First-principles data

Compound	Space group	Functional	Result
Pd$_{5}$AuZn$_{6}$	Cmmm	r²SCAN	energy above the convex hull 4 meV atom⁻¹; cohesive energy E$_{c}$ 3.26 eV atom⁻¹; density of states at the Fermi level 0.23 per eV per atom; Sommerfeld constant without mass enhancement 6.5 mJ/(mol K²); D$_{calc}$ 10.93 g/cm³; E$_{form}$ (SOC) -0.531 eV atom⁻¹
Sr$_{2}$IrSn$_{2}$	C2/m	r²SCAN	energy above the convex hull 29 meV atom⁻¹; cohesive energy E$_{c}$ 4.10 eV atom⁻¹; density of states at the Fermi level 0.58 per eV per atom; Sommerfeld constant without mass enhancement 6.90 mJ/(mol K²); D$_{calc}$ 7.02 g/cm³; E$_{form}$ (SOC) -0.644 eV atom⁻¹
Y5Ni2Ga	I4/mcm	r²SCAN	energy above the convex hull 25 meV atom⁻¹; cohesive energy E$_{c}$ 4.47 eV atom⁻¹; density of states at the Fermi level 0.93 per eV per atom; Sommerfeld constant without mass enhancement 17.52 mJ/(mol K²); D$_{calc}$ 5.54 g/cm³
Cu$_{3}$Cr$_{9}$Se$_{16}$	R3m	r²SCAN	energy above the convex hull 8 meV atom⁻¹; cohesive energy E$_{c}$ 3.72 eV atom⁻¹; density of states at the Fermi level 0.27 per eV per atom; Sommerfeld constant without mass enhancement 17.6 mJ/(mol K²); D$_{calc}$ 5.63 g/cm³
Sc3Mg4Al	Immm	r²SCAN	energy above the convex hull 29 meV atom⁻¹; cohesive energy E$_{c}$ 2.95 eV atom⁻¹; density of states at the Fermi level 0.68 per eV per atom; Sommerfeld constant without mass enhancement 12.88 mJ/(mol K²); D$_{calc}$ 2.45 g/cm³
Y$_{2}$Ru$_{3}$Sn$_{5}$	Ibam	r²SCAN	energy above the convex hull 39 meV atom⁻¹; cohesive energy E$_{c}$ 4.79 eV atom⁻¹; density of states at the Fermi level 0.22 per eV per atom; Sommerfeld constant without mass enhancement 5.3 mJ/(mol K²); D$_{calc}$ 8.36 g/cm³; E$_{form}$ (SOC) -0.443 eV atom⁻¹
Rb$_{3}$Tl$_{2}$S$_{4}$	C2/c	r2SCAN+rVV10	energy above the convex hull 67 meV atom⁻¹; cohesive energy E$_{c}$ 3.03 eV atom⁻¹; density of states at the Fermi level 0.38 per eV per atom; Sommerfeld constant without mass enhancement 8.01 mJ/(mol K²); D$_{calc}$ 4.43 g/cm³; E$_{form}$ (SOC) -0.850 eV atom⁻¹
Ti$_{4}$Nb$_{3}$Pd	Pmmm	r²SCAN	energy above the convex hull 66 meV atom⁻¹; cohesive energy E$_{c}$ 5.37 eV atom⁻¹; density of states at the Fermi level 1.33 per eV per atom; Sommerfeld constant without mass enhancement 25.04 mJ/(mol K²); D$_{calc}$ 7.08 g/cm³